DFT results

ZnPdF6 (R-3), interstitial F, in the growth that favours it most; r2SCAN with HSE06 band edges; defect formation energy E^f for a mid-gap Fermi level 2.64 eV
Ag2Ga4Al (R-3m); r2SCAN; perceptual lightness L* 92; a* 1; CIELAB b* -1; C*ab 1